- Sc2Co17C2 (C2/m, #12): r²SCAN nearest neighbours (Co–C) 1.86 Å, nearest neighbours (Co–Co) 2.35 Å, nearest neighbours (Sc–C) 2.35 Å
- Li3Mg2PuO6 (C2/m, #12): r2SCAN+U nearest neighbours (Li–O) 2.08 Å, nearest neighbours (Mg–O) 2.10 Å, nearest neighbours (Pu–O) 2.10 Å
- CsPbTaO4 (P21/m, #11): r2SCAN+rVV10 nearest neighbours (Ta–O) 1.80 Å, nearest neighbours (Pb–O) 2.24 Å, nearest neighbours (Cs–O) 2.98 Å
- Li2CuInF8 (Cmmm, #65): r²SCAN nearest neighbours (Cu–F) 1.87 Å, nearest neighbours (In–F) 2.01 Å, nearest neighbours (Li–F) 2.01 Å
- PdAgZn2 (P4/mmm, #123): r²SCAN nearest neighbours (Pd–Zn) 2.62 Å, nearest neighbours (Ag–Zn) 2.74 Å
- NaPtUS3 (Cmcm, #63): r²SCAN nearest neighbours (Pt–S) 2.31 Å, nearest neighbours (U–S) 2.67 Å, nearest neighbours (Na–S) 3.04 Å
- Mn2Pt5Sn (Pbam, #55): r²SCAN nearest neighbours (Mn–Pt) 2.70 Å, nearest neighbours (Pt–Sn) 2.71 Å
- BiRuSbO6 (P-31c): r²SCAN nearest neighbours (Ru–O) 2.00 Å, nearest neighbours (Sb–O) 2.00 Å, nearest neighbours (Bi–O) 2.39 Å
- TlSrSmBr6 (P-31c, #163): r2SCAN+rVV10 nearest neighbours (Sm–Br) 2.86 Å, nearest neighbours (Sr–Br) 3.03 Å, nearest neighbours (Tl–Br) 3.28 Å
- Sr2LaYS4 (P2/m, #10): r2SCAN+rVV10 nearest neighbours (Y–S) 2.82 Å, nearest neighbours (La–S) 2.91 Å, nearest neighbours (Sr–S) 2.92 Å
- NaAcO2 (I41/amd, #141): r²SCAN nearest neighbours (Ac–O) 2.50 Å, nearest neighbours (Na–O) 2.50 Å
- Ba2Sr4Sb3F2 (I4/mmm, #139): r2SCAN+rVV10 nearest neighbours (Sr–F) 2.57 Å, nearest neighbours (Ba–F) 2.89 Å, nearest neighbours (Sr–Sb) 3.33 Å
- Sc8C3N (R-3m, #166): r²SCAN nearest neighbours (Sc–N) 2.26 Å, nearest neighbours (Sc–C) 2.27 Å
- MgPtSn2 (P21/m): r²SCAN nearest neighbours (Pt–Sn) 2.77 Å, nearest neighbours (Mg–Pt) 2.88 Å
- Sc5Zn4Al (P4/mmm): r²SCAN nearest neighbours (Sc–Zn) 2.87 Å, nearest neighbours (Sc–Al) 2.94 Å
- Sc4Ru2PdIn (R-3m, #166): r²SCAN nearest neighbours (Sc–Pd) 2.74 Å, nearest neighbours (Sc–Ru) 2.80 Å, nearest neighbours (Sc–In) 2.90 Å